Simulation summary

crystal; symmetry; method; Reuss bulk modulus at 300 K by a learned potential [GPa]
Y3Au3Bi2Sb2; I213; a learned potential, Reuss's bound at 300 K, on a structure that the potential relaxed and DFT didn't; 86.1
B4 Lu1 Ni1; Cmmm; PET-OMat, Reuss's bound at 300 K, on a structure that the potential relaxed and DFT didn't; 190.7